DFT results

| compound | symmetry | functional | result |
|---|---|---|---|
| FeSi | Pm-3m | vdW-DF2 | cell volume (Z = 1) 22.25 Å³; volume per atom 11.12 Å³ |
| hexagonal Nb3TiTe6 | P6_322, #182 | r²SCAN+rVV10 | cell volume 503.2 Å³; number of atoms in the cell 20 |